Simulation summary

At the DFT-HSE06 level, holes trapped by the film itself in In2O3 glass (site-averaged) (remark: this method failed its lab check; a learned potential made the glass) shows a transition level above valence band (+2/+1) of 1.71 eV, a transition level below conduction band (+2/+1) of 0.41 eV, a transition level above valence band (+1/0) of 0.68 eV, a transition level below conduction band (+1/0) of 1.44 eV, a transition level above valence band (+2/0) of 1.19 eV and a transition level below conduction band (+2/0) of 0.93 eV.
According to r2SCAN+rVV10 with HSE06 band edges, an Ag-on-Cd antisite in monoclinic AgCdInSe3 [Cm] has a transition level above valence band (0/-1) of 0.23 eV and a transition level below conduction band (0/-1) of 0.51 eV.
At the DD-RSH-CAM level, a Mn dopant on a Zn site in tetragonal AgZnAsO4 [I-4] shows a transition level above valence band (+1/0) of 1.20 eV and a transition level below conduction band (+1/0) of 3.64 eV.
According to PBE0, N on O's site next to Ta on Sn's site in rutile SnO2 [P42/mnm] has a transition level above valence band (+1/0) of 1.93 eV.
At the DFT-HSE06 level, H at an interstitial site in rhombohedral ordered CdTe0.75Se0.25 [R3m] shows a transition level above valence band (+1/0) of 1.18 eV, a transition level below conduction band (+1/0) of 0.01 eV, a transition level above valence band (0/-1) of 1.19 eV and a transition level below conduction band (0/-1) of 0.00 eV.
At the DD-RSH-CAM level, Sb on Sn's site in Mg4SnSe6 [Cc] (remark: further charges may be stable) shows a transition level above valence band (+1/-1) of 2.34 eV and a transition level below conduction band (+1/-1) of 0.99 eV.
According to DFT-HSE06, interstitial Ag in AgTaO3 [R-3c] (remark: further charges may be stable) has a transition level above valence band (+3/+2) of 1.19 eV, a transition level below conduction band (+3/+2) of 2.19 eV, a transition level above valence band (+2/+1) of 1.40 eV and a transition level below conduction band (+2/+1) of 1.98 eV.
According to DFT-HSE06, a Zn dopant on a Li site in orthorhombic Li2Mg2(SO4)3 [Pbcn] (remark: further charges may be stable) has a transition level above valence band (+1/-1) of 5.28 eV and a transition level below conduction band (+1/-1) of 2.48 eV.